Calculated properties

Calculations on Mg on Ga's site in AgGaS2 (Pna21) (in the growth that favours it most) with r2SCAN with HSE06 band edges yield a formation energy in the +1 charge state with the Fermi level at the valence band maximum of 1.22 eV, a formation energy in the 0 charge state with the Fermi level at the valence band maximum of 1.27 eV and a formation energy in the -1 charge state with the Fermi level at the valence band maximum of 1.39 eV. Calculations on MoO3(100) with a V2O5(001) overlayer with r2SCAN+rVV10 yield a separation work of 0.158 J m-2, a shortest nearest-neighbor distance across the interface of 2.57 Å and a dipole potential step across the interface of -0.0423 eV. Calculations on AlPdAu6 (No. 139) with hybrid DFT (HSE06) yield a density of states N(E) averaged over approximately EF ± 0.2 eV of 0.253 states/eV per atom. With r2SCAN+rVV10, we obtain for Ra5Se4S (No. 71) an average Bader charge of Ra of 1.48 e, an average Bader charge of Se of -1.47 e and an average Bader charge of S of -1.50 e. With DFT (r2SCAN), we obtain for Sc3Ir5B2 (No. 127) a formation energy of -0.96 eV atom⁻¹. Calculations on Cs3AuCl2 (Immm) with r2SCAN+rVV10 yield an electron effective mass of 1.10 m_0. With r2SCAN+rVV10, we obtain for Rb2NaP (No. 194) (at a temperature of 300 K) a heat-carrier mean free path (median) of 8.6 nm, a median vg (heat carriers) of 1.7 km s⁻¹ and a median τ of heat-carrying phonons of 4.5 ps. With r2SCAN with spin–orbit coupling, we obtain for electrons in Dy(OH)2Cl (P21/m) a Seebeck coefficient S at T = 300 K and doping concentration 1e+18 cm⁻³ of -493 uV/K, a Seebeck coefficient S at T = 300 K and doping concentration 1e+19 cm⁻³ of -297 uV/K, a Seebeck coefficient S at T = 300 K and doping concentration 1e+20 cm⁻³ of -125 uV/K and a Seebeck coefficient S at T = 300 K and doping concentration 1e+21 cm⁻³ of -40 uV/K. Calculations on K8OI3Cl3 (No. 166) with r2SCAN+rVV10 yield a cell volume per atom of 37.2 Å³ per atom. Calculations on Cu2HgSnS2Se2 (No. 1) with DFT (PBEsol) yield a cell volume per atom of 22.5 Å³ per atom. Calculations on Pd9Ni2Au (No. 123) (P = 12 GPa) with DFT (r2SCAN) yield a density of states N(E) averaged over approximately EF ± 0.4 eV of 1.153 states/eV per atom, a degree of spin polarisation around EF of -46.15 % and a largest atomic spin magnetic moment of 0.997 μB. Calculations on Sc4Al3Sn (No. 25) with DFT (r2SCAN) yield a density of states at the Fermi level with spin-orbit coupling of 0.82 per eV per atom. With DFT (r2SCAN), we obtain for Nb6GaC4 (No. 63) an EFG Vzz (Ga) of -1.44 ×10²¹ V/m², an asymmetry parameter of the electric field gradient at Ga of 0.45, a size of the Ga NMR quadrupolar coupling CQ of 5.96 MHz and a max. NQR freq. (Ga) of 3.08 MHz. Calculations on V5W4Pd (No. 123) with DFT (r2SCAN) yield a resistivity–mean free path product along the worst axis of 20.0 ×10⁻¹⁶ Ω m² and a spin polarization of the current of -16 %. With DFT (r2SCAN), we obtain for NdZnSbO (No. 129) (at a temperature of 300 K) a median speed of heat-carrying phonons along the highest-κ direction of 1.7 km s⁻¹ and a τ_median of heat carriers along the axis of largest κ of 5.4 ps. Calculations on Si24.7Ta5.3La3O67.1 glass with DFT (r2SCAN) (remark: a learned potential made the glass) yield a formation energy E_f of -2.985 eV atom⁻¹.